With BEEF-vdW, we obtain for C5As4 (space group R3c) a conventional cell volume (hexagonal axes) of 1590 Å³ and a number of formula units Z of 6.